Computed values

HfPtS2Se2 (Cm, monoclinic) was studied in HSE06 hybrid DFT, where its calculated smallest direct gap equals 1.474 eV.
Within TASK, the (110) face of LaAuSn (F-43m, cubic) (d_slab = 4.9 Å) is found to have a calculated smallest direct gap of 0.704 eV.